First-principles data

Ta4WReB4 in P4/m was studied in PBE, where its cell volume V (10 atoms) equals 121.8 Å³.
Al4PN2Sb in Pm was studied in SevenNet-0 (machine-learned potential), where its cell volume equals 127.3 Å³ and its number of formula units Z equals 1.
Zn3P2 (zinc phosphide) in Ia-3 was studied in MACE-MPA-0 (machine-learned potential), where its unit-cell volume equals 1513 Å³, its number of atoms in the cell equals 80 and its volume per atom equals 18.91 Å³.
GaSc3N4 in P4/mmm was studied in PBE, where its volume of the conventional unit cell equals 89.47 Å³, its number of formula units Z equals 1 and its volume per atom equals 11.18 Å³.
Y3PtGa3Sn2 in P-62m was studied in r2SCAN+SOC, where its unit-cell volume equals 199.3 Å³ and its number of atoms in the cell equals 9.
ThRhBi in Pnma was studied in r2SCAN+rVV10, where its unit cell volume (Z = 4) equals 302.9 Å³.
Rb4Ge(P2S6)2 in C2/c was studied in r2SCAN, where its cell volume V equals 2406 Å³ and its number of atoms in the cell equals 84.
Within vdW-DF2, Y4SnSiS2 in I-4m2 is found to have a unit-cell volume of 419.3 Å³, a number of atoms in the cell of 16 and a volume per atom of 26.21 Å³.